DFT results

According to r²SCAN, Sb_Si at the MoSi2(110)/Si(001) interface (1.12×10¹⁴/cm²) (remark: an idealized interface; this method failed its lab check) has a ΔSBH for electrons (doped − undoped) of -0.11 eV.

According to r²SCAN, interstitial hydrogen segregated at the MoSi2(001)/Si(110) interface (1.59×10¹⁴/cm²) (remark: an idealized interface; this method failed its lab check) has a ΔSBH for electrons (doped − undoped) of -0.02 eV.

According to r²SCAN, Be substituting for Ga at the NiAl(001)/GaAs(001) interface (1.56×10¹⁴/cm²) (remark: a lone dopant may differ; an idealized interface; this method failed its lab check on Si and Ge) has a ΔSBH for electrons (doped − undoped) of 0.35 eV.

At the HSE level, substitutional S on the Si site at the C49-TiSi2(010)/Si(001) interface (1.69×10¹⁴/cm²) (remark: a nearly equal site gives another shift; an idealized interface; the same calculation in r2SCAN failed its lab check) shows a ΔSBH for electrons (doped − undoped) of -0.03 eV.